Simulation summary

Task: estimate the r²SCAN result for N4TaTi3 (Pm-3m).
Answer: isobaric heat capacity at 300 K 157.6 J/(mol K), heat capacity per unit mass at 300 K 0.413 J/g·K and electronic specific heat Cel 2.4 J/(mol K)

Q: What does r²SCAN give for L21 GaHfNi2?
A: The isobaric heat capacity at 300 K is 99.6 J/(mol K), the heat capacity per unit mass at 300 K is 0.273 J/g·K and the electronic specific heat Cel is 2.0 J/(mol K).

Q: What does r²SCAN give for CoNi4 (R-3m)?
A: The isobaric heat capacity at 300 K is 121.0 J/(mol K), the heat capacity per unit mass at 300 K is 0.412 J/g·K and the electronic specific heat Cel is 4.0 J/(mol K).

Task: estimate the r²SCAN result for N2TiZr (R-3m).
Answer: isobaric heat capacity at 300 K 79.6 J/(mol K), heat capacity per unit mass at 300 K 0.477 J/g·K and electronic specific heat Cel 1.2 J/(mol K)